Computed values

Formula, Symmetry, Theory, Result
ZnAlAsSe, Pmm2, HSE06 hybrid DFT, cell volume V (Z = 1) 92.32 Å³
Ta2Ru5Rh, Amm2, DFT (PBEsol), unit-cell volume (Z = 2) 229.1 Å³; volume per atom 14.32 Å³
dissakisite-(La) (CaLaMgAl2Si3O12(OH)), -, r2SCAN meta-GGA, unit cell volume 465.5 Å³; number of formula units Z 2
L12 TaCo3, Pm-3m, DFT (PBEsol), cell volume V (Z = 1) 46.17 Å³
ScPt2Sn, Fm-3m, DFT (PBEsol), cell volume (Z = 4) 278.6 Å³; volume per atom 17.41 Å³
Ta6PdSn, P3, DFT (PBEsol), unit cell volume 421.3 Å³; number of formula units Z 3
ordered Hg0.25Cd0.75S, Amm2, WC, volume of the unit cell (16 atoms) 394.0 Å³
MgZrIrIn, F-43m, LAK, cell volume (16 atoms) 296.8 Å³
BaRu2GeAs, I4mm, r2SCAN+SOC, cell volume (Z = 2) 211.8 Å³
ScC, I4/mmm, r2SCAN meta-GGA, unit-cell volume 224.5 Å³; number of formula units Z 8
Rh, Fm-3m, DFT (PBEsol), unit cell volume 54.14 Å³; number of atoms in the cell 4
Rb4Sb3Br3, Cm, DFT (PBEsol), volume of the unit cell 932.7 Å³; number of atoms in the cell 20